Al2 Se1 Te2 (Imm2, No. 44), absolute temperature 300 K
functional: r2SCAN+rVV10
3rd-order/2nd-order force ratio in percent for thermal displacements with classical statistics: 18
four-phonon scattering as a percentage of all scattering of heat-carrying phonons: 18
percentage contribution of tunneling to thermal conductivity: 1

2H-AuAlO2, absolute temperature 300 K
functional: r2SCAN
3rd-order/2nd-order force ratio in percent for thermal displacements with classical statistics: 15
four-phonon scattering as a percentage of all scattering of heat-carrying phonons: 11
percentage contribution of tunneling to thermal conductivity: 1

Ba2Cu2US5 (C2/m), at 300 K
functional: r2SCAN
3rd-order/2nd-order force ratio in percent for thermal displacements with classical statistics: 22
four-phonon scattering as a percentage of all scattering of heat-carrying phonons: 10
percentage contribution of tunneling to thermal conductivity: 6

scheelite-type yttrium orthovanadate, absolute temperature 600 K
functional: r2SCAN
3rd-order/2nd-order force ratio in percent for thermal displacements with classical statistics: 20
four-phonon scattering as a percentage of all scattering of heat-carrying phonons: 7
percentage contribution of tunneling to thermal conductivity: 17

Ni1 O10 P2 Ti2 (P21/c, No. 14), absolute temperature 600 K
functional: r2SCAN+U
3rd-order/2nd-order force ratio in percent for thermal displacements with classical statistics: 19
four-phonon scattering as a percentage of all scattering of heat-carrying phonons: 16
percentage contribution of tunneling to thermal conductivity: 26

SCBO (I-42m, No. 121), absolute temperature 300 K
functional: r2SCAN
3rd-order/2nd-order force ratio in percent for thermal displacements with classical statistics: 14

Co1 Mg2 O8 Ta2 (C2/c, No. 15), absolute temperature 300 K
functional: r2SCAN+U
3rd-order/2nd-order force ratio in percent for thermal displacements with classical statistics: 15
four-phonon scattering as a percentage of all scattering of heat-carrying phonons: 5
percentage contribution of tunneling to thermal conductivity: 11

Cs1 Se2 Yb1 (P63/mmc, No. 194), absolute temperature 300 K
functional: r2SCAN+rVV10
3rd-order/2nd-order force ratio in percent for thermal displacements with classical statistics: 23
four-phonon scattering as a percentage of all scattering of heat-carrying phonons: 10
percentage contribution of tunneling to thermal conductivity: 2

F6 Ni1 Pd1 (R-3, No. 148), absolute temperature 600 K
functional: r2SCAN+U
3rd-order/2nd-order force ratio in percent for thermal displacements with classical statistics: 24
four-phonon scattering as a percentage of all scattering of heat-carrying phonons: 13
percentage contribution of tunneling to thermal conductivity: 7

lutetium pyrosilicate (C2/m, No. 12), absolute temperature 600 K
functional: r2SCAN
3rd-order/2nd-order force ratio in percent for thermal displacements with classical statistics: 19
four-phonon scattering as a percentage of all scattering of heat-carrying phonons: 18
percentage contribution of tunneling to thermal conductivity: 10

ordered BaHf0.5Zr0.5O3 (Fm-3m, No. 225), absolute temperature 300 K
functional: r2SCAN
3rd-order/2nd-order force ratio in percent for thermal displacements with classical statistics: 14
four-phonon scattering as a percentage of all scattering of heat-carrying phonons: 22
percentage contribution of tunneling to thermal conductivity: 8

Ge4 Sc5 (Pnma, No. 62), absolute temperature 300 K
functional: r2SCAN
3rd-order/2nd-order force ratio in percent for thermal displacements with classical statistics: 17
four-phonon scattering as a percentage of all scattering of heat-carrying phonons: 6
percentage contribution of tunneling to thermal conductivity: 13

Ba2 Mg1 P2 (Ibam, No. 72), absolute temperature 600 K
functional: r2SCAN+rVV10
3rd-order/2nd-order force ratio in percent for thermal displacements with classical statistics: 26
four-phonon scattering as a percentage of all scattering of heat-carrying phonons: 14
percentage contribution of tunneling to thermal conductivity: 17

scandium tantalate (Pnc2, No. 30), absolute temperature 300 K
functional: r2SCAN
3rd-order/2nd-order force ratio in percent for thermal displacements with classical statistics: 14
four-phonon scattering as a percentage of all scattering of heat-carrying phonons: 3
percentage contribution of tunneling to thermal conductivity: 4

Ga1 Ge1 Li1 O4 (R-3, No. 148), absolute temperature 600 K
functional: r2SCAN
3rd-order/2nd-order force ratio in percent for thermal displacements with classical statistics: 23
four-phonon scattering as a percentage of all scattering of heat-carrying phonons: 19
percentage contribution of tunneling to thermal conductivity: 21

C1 N2 O2 Tm2 (P-3m1, No. 164), absolute temperature 300 K
functional: r2SCAN
3rd-order/2nd-order force ratio in percent for thermal displacements with classical statistics: 15
four-phonon scattering as a percentage of all scattering of heat-carrying phonons: 13
percentage contribution of tunneling to thermal conductivity: 3

half-Heusler ScPdBi (F-43m, No. 216), absolute temperature 300 K
functional: r2SCAN
3rd-order/2nd-order force ratio in percent for thermal displacements with classical statistics: 18
four-phonon scattering as a percentage of all scattering of heat-carrying phonons: 6
percentage contribution of tunneling to thermal conductivity: 1

Bi1 I1 Mn1 Se2 (C2/m, No. 12), absolute temperature 300 K
functional: r2SCAN+rVV10
3rd-order/2nd-order force ratio in percent for thermal displacements with classical statistics: 19
four-phonon scattering as a percentage of all scattering of heat-carrying phonons: 11
percentage contribution of tunneling to thermal conductivity: 16

Cs1 Ga3 S5 (P21/c, No. 14), absolute temperature 300 K
functional: r2SCAN+rVV10
3rd-order/2nd-order force ratio in percent for thermal displacements with classical statistics: 19
four-phonon scattering as a percentage of all scattering of heat-carrying phonons: 9
percentage contribution of tunneling to thermal conductivity: 15

P2 S6 Zr1 (P42/m, No. 84), absolute temperature 300 K
functional: r2SCAN
3rd-order/2nd-order force ratio in percent for thermal displacements with classical statistics: 15
four-phonon scattering as a percentage of all scattering of heat-carrying phonons: 9
percentage contribution of tunneling to thermal conductivity: 8

Ba1 Cu1 Sc1 Se3 (Cmcm, No. 63), absolute temperature 300 K
functional: r2SCAN
3rd-order/2nd-order force ratio in percent for thermal displacements with classical statistics: 22
four-phonon scattering as a percentage of all scattering of heat-carrying phonons: 10
percentage contribution of tunneling to thermal conductivity: 7

Al2 Ca1 S2 Se2 (Cccm, No. 66), absolute temperature 300 K
functional: r2SCAN
3rd-order/2nd-order force ratio in percent for thermal displacements with classical statistics: 17
four-phonon scattering as a percentage of all scattering of heat-carrying phonons: 13
percentage contribution of tunneling to thermal conductivity: 10

Sc4SeS5 (C2/m), at 600 K
functional: r2SCAN
3rd-order/2nd-order force ratio in percent for thermal displacements with classical statistics: 27
four-phonon scattering as a percentage of all scattering of heat-carrying phonons: 11
percentage contribution of tunneling to thermal conductivity: 11

scandium(III) selenide (Fddd, No. 70), absolute temperature 300 K
functional: r2SCAN
3rd-order/2nd-order force ratio in percent for thermal displacements with classical statistics: 18
four-phonon scattering as a percentage of all scattering of heat-carrying phonons: 4
percentage contribution of tunneling to thermal conductivity: 6